With r2SCAN+rVV10, we obtain for Ba3Sn2As4 in No. 14 an electron effective mass at 19° from the a axis of 0.41 m₀, an electron effective mass me* at 19° from the (001) normal of 0.62 m₀ and an electron effective mass along [010] of 2.5 m₀.

With DFT (r2SCAN), we obtain for TiCuGeSi in No. 129 a main component Vzz of the EFG tensor at Ti of -0.71 ×10²¹ V/m², a ηQ(Ti) of 0.00, a Ti quadrupolar coupling constant CQ (absolute value) of 4.26 MHz, a position of the highest-frequency peak in the titanium NQR spectrum of 0.913 MHz, a main component Vzz of the EFG tensor at Cu of 1.29 ×10²¹ V/m² and a ηQ(Cu) of 0.00.

Calculations on krieselite (Al2GeO4F2) (at 300 K) with DFT (r2SCAN) yield a κL,a of 22 W m⁻¹ K⁻¹, a κph ∥ b of 21 W m⁻¹ K⁻¹ and a lattice thermal conductivity κl in the c direction of 22 W m⁻¹ K⁻¹.

With r2SCAN+U, we obtain for AlMo(BO3)2 in No. 34 an atomic volume of 9.6 Å³/atom.

With DFT (r2SCAN), we obtain for Zr5Si3B in No. 193 a main component Vzz of the EFG tensor at Si of 3.01 ×10²¹ V/m², a ηQ(Si) of 0.98, a main component Vzz of the EFG tensor at B of 0.62 ×10²¹ V/m², a ηQ(B) of 0.00, a B quadrupolar coupling constant CQ (absolute value) of 0.613 MHz and a position of the highest-frequency peak in the boron NQR spectrum of 0.307 MHz.

Calculations on KHg(SO4)2 in No. 147 with DFT (r2SCAN) yield a theoretical band gap in the presence of spin-orbit coupling of 0.00 eV.

With r2SCAN+rVV10, we obtain for a random alloy of Hg0.733Ti0.267Se in F-43m (remark: The cell didn't keep the structure that is given, since its atoms moved up to 1.5 Å from their sites, so its values are those of a distorted form) a ΔHf of -0.42 eV/atom.

Calculations on EuBiW2O9 in No. 62 with DFT (r2SCAN) yield an average Bader charge of Eu of 2.23 e, an average Bader charge of Bi of 1.99 e, an average Bader charge of W of 3.07 e and an average Bader charge of O of -1.15 e.

With r2SCAN+SOC, we obtain for holes in TiP2O7 in Pa-3 (remark: The holes are so heavy that they may hop rather than move in bands, which the calculation assumes) a thermoelectric power at 900 K and a carrier density of 1e+18 cm⁻³ of 872 uV/K, a thermoelectric power at 900 K and a carrier density of 1e+19 cm⁻³ of 674 uV/K, a thermoelectric power at 900 K and a carrier density of 1e+20 cm⁻³ of 476 uV/K and a thermoelectric power at 900 K and a carrier density of 1e+21 cm⁻³ of 277 uV/K.

Calculations on Rb2SBr4 in I4/mmm with hybrid DFT (HSE06) (remark: without LO-TO splitting) yield a highest-frequency Γ mode without LO–TO splitting of 209 1/cm.

With r2SCAN+rVV10, we obtain for Ba4PtAg in No. 15 a bulk resistivity times mean free path along the axis where the product is largest of 39.4 ×10⁻¹⁶ Ω m² and a current spin polarisation P of 18 %.

Calculations on cubic BAs in No. 216 with hybrid DFT (HSE06) yield a high-frequency dielectric constant ε∞ of 8.93, a n of 2.99, a Δn of 0.000, a below-gap reflectance of 0.249 and an αe of 4.74 Å³ per formula unit. Experimentally, BAs (F-43m) has a refractive index of 3.04 (zincblende, at 908 nm).